{"formula": "CdZn3Te4", "sg": "I-42m, No. 121", "xc": "r2SCAN+rVV10", "conventional cell volume (16 atoms) [Å³]": 475.0}
{"formula": "Zr5NbC5", "sg": "C2/m, No. 12", "xc": "HSEsol", "conventional cell volume [Å³]": 295.0, "number of formula units Z": 2}